Computed values

Within PET-OMAD-S (machine-learned potential), Cl₆RbV (#148) is found to have a unit cell volume (hexagonal axes, Z = 3) of 603.1 Å³.
BeCu2ZrS4 (Ama2) was studied in PBEsol, where its conventional cell volume equals 551.2 Å³ and its number of formula units Z equals 4.
Within r²SCAN+rVV10, O₃Y (#12) is found to have a volume of the unit cell of 228.3 Å³ and a number of formula units Z of 4.
CaPPb (#187) was studied in MACE-MPA-0 (machine-learned potential), where its unit cell volume equals 81.54 Å³ and its number of formula units Z equals 1.
FePtRe (#156) was studied in PET-OMat-S (machine-learned potential) (remark: not the ground state), where its cell volume equals 42.42 Å³ and its number of atoms in the cell equals 3.
Within PBE, GaB5Sb5As (Cm) is found to have a cell volume (24 atoms) of 459.4 Å³.
Within rev-vdW-DF2, Ge2SeTe (Pmn21) is found to have a conventional cell volume of 206.9 Å³ and a number of formula units Z of 2.
CaY2O4 (Pnma) was studied in PBE0, where its conventional cell volume (Z = 4) equals 386.7 Å³.
Within r2SCAN, antifluorite ORb₂ (#225) is found to have a unit-cell volume of 307.4 Å³ and a number of formula units Z of 4.
Au₄PdSr (#216) was studied in LAK, where its unit cell volume equals 522.5 Å³ and its number of formula units Z equals 4.
Sn5Ge5Si6 (Cm) was studied in PET-OMat-S (machine-learned potential), where its conventional cell volume equals 832.2 Å³, its number of atoms in the cell equals 32 and its volume per atom equals 26.01 Å³.
Within AM05, AlN₂Y (#156) is found to have a volume of the unit cell (Z = 1) of 56.65 Å³.
Within PET-OMat-S (machine-learned potential), C49 Si₂Zr is found to have a volume of the conventional unit cell of 202.0 Å³ and a number of atoms in the cell of 12.
Cs2AgBiBr6 (Fm-3m) was studied in PBE, where its conventional cell volume (Z = 4) equals 1511 Å³.
Within PBE, AlLiN₄W₂ (#164) is found to have a unit cell volume of 75.52 Å³ and a number of atoms in the cell of 8.
Within rSCAN, CdGa₂GeN₄ (#121) is found to have a unit-cell volume (Z = 2) of 195.6 Å³.
Cu₂PdSn₄ (#12) was studied in PET-OMAD-S (machine-learned potential), where its volume of the conventional unit cell (Z = 2) equals 273.1 Å³.
Within PBEsol, CsRbNa2Ti2O6 (Amm2) is found to have a unit cell volume of 364.5 Å³, a number of formula units Z of 2 and a volume per atom of 15.19 Å³.
Within r2SCAN, C₄OZr₅ (#71) is found to have a conventional cell volume (20 atoms) of 258.3 Å³.
Ir₂PtRh₉ (#123) was studied in r2SCAN, where its unit cell volume (12 atoms) equals 167.0 Å³.
Mo₂S₃ (#11) was studied in r2SCAN, where its unit cell volume (Z = 2) equals 167.0 Å³.
Within AM05, AuInNi₂ (#123) is found to have a unit-cell volume of 56.45 Å³ and a number of atoms in the cell of 4.
Within r2SCAN, GaLa₅O₁₇Ti₄ (#58) is found to have a unit cell volume of 673.4 Å³, a number of atoms in the cell of 54 and a volume per atom of 12.47 Å³.
WSiGe (P3212) was studied in PET-OMAD-S (machine-learned potential), where its unit cell volume (9 atoms) equals 127.0 Å³.
Within r2SCAN, B₄LaO₁₂Y₃ (#155) is found to have a unit cell volume (hexagonal axes, 60 atoms) of 761.4 Å³.
O₅SbTa (#51) was studied in PBEsol, where its cell volume (14 atoms) equals 192.1 Å³.
Within r2SCAN, BeHfN₂ (#8) is found to have a conventional cell volume of 85.60 Å³, a number of atoms in the cell of 8 and a volume per atom of 10.70 Å³.
AuK₂Sb (#63) was studied in r2SCAN, where its volume of the unit cell (16 atoms) equals 543.2 Å³.
NbCoSi (P-62m) was studied in PBEsol, where its conventional cell volume (Z = 3) equals 118.5 Å³ and its volume per atom equals 13.16 Å³.
Within r2SCAN, B₂C₂Th (#127) is found to have a cell volume of 111.4 Å³, a number of atoms in the cell of 10 and a volume per atom of 11.14 Å³.
Within PBE, PtNi3Al4 (P4/mmm) is found to have a volume of the unit cell of 102.4 Å³ and a number of formula units Z of 1.
Al2PAs (P3m1) was studied in PBEsol, where its cell volume V equals 86.83 Å³ and its number of formula units Z equals 1.